Calculated properties

AlBaLiSb₂ in I4̄m2, #119 by r²SCAN => conventional cell volume (10 atoms) 281.6 Å³, volume per atom 28.16 Å³
Ge₃Si₃N₈ in R3̄m, #166 by PET-OMat-S (machine-learned potential) => conventional cell volume (hexagonal axes) 390.9 Å³, number of atoms in the cell 42